Computed values

At the LDA level, CuFeBi (P4/nmm) (remark: doubtful) shows a magnetocrystalline anisotropy energy (positive for an easy axis) of -0.387 meV/atom and a magnetocrystalline anisotropy energy density (positive for an easy axis) of -3.837 MJ/m³.